Simulation summary

Q: What does DFT-PBEsol give for Cu3Te2S (Amm2, No. 38)?
A: The cell volume is 249.7 Å³ and the number of formula units Z is 2.

Q: What does DFT-PBEsol give for CoNi3CuAl5 (P4mm, No. 99)?
A: The cell volume (10 atoms) is 118.7 Å³ and the volume per atom is 11.87 Å³.

Task: estimate the DFT-r2SCAN result for I-Cu2WS4 (I-42m).
Answer: cell volume (14 atoms) 311.6 Å³

Q: What does BEEF-vdW give for Pd5ZnSb (P4/mmm)?
A: The cell volume (Z = 1) is 121.4 Å³.

Task: estimate the DFT-r2SCAN result for K2Ca3Si3O10 (C2/c, No. 15).
Answer: cell volume 948.2 Å³, number of formula units Z 4 and volume per atom 13.17 Å³

Task: estimate the DFT-PBEsol result for NiCd3O4 (Pmmm, No. 47).
Answer: cell volume 95.41 Å³ and number of formula units Z 1

Q: What does PET-OMat-S (machine-learned potential) give for Fe2CoAu (Pmmm, No. 47)?
A: The cell volume (4 atoms) is 52.99 Å³.

Q: What does DFT-HSE06 give for Ag4TiSiTe6 (Cm, No. 8)?
A: The cell volume is 746.9 Å³ and the number of atoms in the cell is 24.

Q: What does PET-OMat-S (machine-learned potential) give for 14H-silicon carbide (P3m1, No. 156)?
A: The cell volume (Z = 14) is 293.6 Å³.

Task: estimate the r²SCAN+rVV10 result for Ta4BeAl (P4/mcc, No. 124).
Answer: cell volume 189.5 Å³ and number of atoms in the cell 12

Task: estimate the DFT-PBEsol result for RbTe (Pbam, No. 55).
Answer: cell volume (8 atoms) 303.6 Å³

Q: What does DFT-r2SCAN give for TlRuO4 (P2/c, No. 13)?
A: The cell volume (12 atoms) is 149.2 Å³ and the volume per atom is 12.43 Å³.

Task: estimate the DFT-PBE result for Re3Ir (I4/mmm, No. 139).
Answer: cell volume 118.1 Å³ and number of formula units Z 2

Q: What does DFT-PBEsol give for HfPt2 (I4/mmm, No. 139)?
A: The cell volume (Z = 2) is 101.1 Å³.

Task: estimate the r²SCAN+rVV10 result for Tl3Ca2NpTe6 (C2/m, No. 12).
Answer: cell volume (24 atoms) 823.2 Å³ and volume per atom 34.30 Å³

Task: estimate the rVV10 result for Zr2TaSe6 (R-3, No. 148).
Answer: cell volume (hexagonal axes) 668.8 Å³ and number of formula units Z 3

Task: estimate the PBE0 result for ordered SnS0.5Te0.5 (Cm, No. 8).
Answer: cell volume (8 atoms) 234.1 Å³

Q: What does DFT-PBEsol give for B4 magnesium sulphide?
A: The cell volume (Z = 2) is 90.02 Å³.

Task: estimate the SevenNet-l3i5 (machine-learned potential) result for UH2O4 (Cmce).
Answer: cell volume 307.0 Å³ and number of atoms in the cell 28

Task: estimate the DFT-HSE06 result for molybdenum triboride (MoB3) (R-3m, No. 166).
Answer: cell volume (hexagonal axes) 216.3 Å³, number of atoms in the cell 24 and volume per atom 9.014 Å³

Task: estimate the PBE+D3(BJ) result for selenium trioxide (SeO3) (C2/m, No. 12).
Answer: cell volume 194.1 Å³ and number of formula units Z 4

Task: estimate the DFT-PBEsol result for ThC (P-3m1).
Answer: cell volume 183.1 Å³ and number of atoms in the cell 10

Q: What does MS-B86bl give for Ga2Al2NP3 (P3m1)?
A: The cell volume (8 atoms) is 144.3 Å³.

Q: What does r²SCAN+rVV10 give for alpha-tellurium dioxide (P41212, No. 92)?
A: The cell volume (Z = 4) is 174.8 Å³.